Simulation summary

DFT (PBEsol) gives Mg2Zn4S2TeSe3 (C2) a hole effective mass (harmonic mean over directions) of 0.342 mₑ, a G_Hill of 23.36 GPa, an E_VRH of 61.93 GPa, a highest Γ-point phonon frequency of the simulation cell of 337.4 cm⁻¹, an E_mix (ref. MgZn2SSe2 and MgZn2STe2, both Imm2) of -0.304 meV per atom and a Poisson's ratio νH in the Hill approximation of 0.326.

DFT (PBEsol) predicts that AlPO4 (P6422) (remark: doubtful) has a hole effective mass (harmonic mean over directions) of 2.812 mₑ.

PBEsol+D3(BJ) gives C50H56F4N4O2 (P-1) a hole effective mass (harmonic mean over directions) of 2.581 mₑ.

r2SCAN meta-GGA predicts that Pb4STe3 (R-3m) ((0001)-plane biaxial strain: +1.5%) (remark: doubtful) has a hole effective mass (harmonic mean over directions) of 0.175 mₑ.

DFT-LDA gives MgGeN2 (Cm) (remark: doubtful) a hole effective mass (harmonic mean over directions) of 1.368 mₑ.

HSE06 hybrid DFT gives Cs3SbF6 (R3) (remark: doubtful) a hole effective mass (harmonic mean over directions) of 4.440 mₑ.

r2SCAN meta-GGA gives CsRbSn2O3 (R-3m) (+2.4% [1-100]/[0001] shear strain) a hole effective mass (harmonic mean over directions) of 0.263 mₑ, an energy relative to the unstrained structure of 0.704 meV per atom and a shear stress σs of 0.368 GPa.

DFT (PBEsol) predicts that Hf2ZrTiO8 (C2/m) (+1.5% biaxial (001) strain at constant perpendicular cell length) has a hole effective mass (harmonic mean over directions) of 2.203 mₑ, an energy relative to the unstrained structure of 7.860 meV per atom and a mean in-plane normal stress in the tension-positive convention of 7.371 GPa.

HSEsol gives LuCr2AlO6 (R3) (remark: doubtful) a hole effective mass (harmonic mean over directions) of 4.868 mₑ.

r2SCAN meta-GGA predicts that W2AlInS8 (C2/m) (C2/m order with 100% unlike pairs) has a hole effective mass (harmonic mean over directions) of 0.435 mₑ and a relative energy E_rel (reference: Cm ordering) of -1.482 meV per atom.

r2SCAN meta-GGA predicts that AgCuAl2S4 (I-42m) has a hole effective mass (harmonic mean over directions) of 0.712 mₑ.

TASK gives Cs2SrCaCl6 (Fm-3m) (remark: doubtful) a hole effective mass (harmonic mean over directions) of 2.263 mₑ.

OFR2 predicts that C5H6N2S5 (P-1) has a hole effective mass (harmonic mean over directions) of 3.581 mₑ.

rVV10 gives C2N2S2Se (Pnma) ((001)-plane biaxial strain: +2.4%) a hole effective mass (harmonic mean over directions) of 2.533 mₑ, an energy relative to the unstrained structure of 1.374 meV per atom and a mean in-plane normal stress in the tension-positive convention of 0.464 GPa.

r2SCAN meta-GGA predicts that BaSe3 (Cmcm) has a hole effective mass (harmonic mean over directions) of 0.420 mₑ.

r2SCAN-L gives Cs2NaAsBrCl5 (I4mm) (remark: doubtful) a hole effective mass (harmonic mean over directions) of 2.377 mₑ.

r2SCAN+D3(BJ)-ATM predicts that Sr4PBiO (I4mm) (remark: doubtful) has a hole effective mass (harmonic mean over directions) of 0.362 mₑ.

vdW-DF2 predicts that chalcopyrite AgAlS2 has a hole effective mass (harmonic mean over directions) of 1.378 mₑ.

HLE17 predicts that Pb2Sn2CdTe5 (P3m1) has a hole effective mass (harmonic mean over directions) of 0.837 mₑ.

DFT (PBEsol) predicts that Ti2RuNiBi2 (I-42d) has a hole effective mass (harmonic mean over directions) of 0.714 mₑ, a G_Hill of 49.95 GPa, an E_VRH of 133.1 GPa, an elastic stiffness constant C11 of 209.2 GPa and an elastic stiffness constant C12 of 94.20 GPa.

r2SCAN meta-GGA gives Cs2GeF2BrCl3 (Fmm2) (remark: doubtful) a hole effective mass (harmonic mean over directions) of 1.303 mₑ.

LAK predicts that LaYNb2O8 (I-4) (remark: doubtful) has a hole effective mass (harmonic mean over directions) of 2.009 mₑ.

DFT (PBEsol) predicts that La3O4I (P4/mmm) (remark: doubtful) has a hole effective mass (harmonic mean over directions) of 2.196 mₑ.

r2SCAN meta-GGA gives SrPdTe (I41md) (remark: doubtful: the gap is so narrow that the bands may be inverted) a hole effective mass (harmonic mean over directions) of 0.407 mₑ.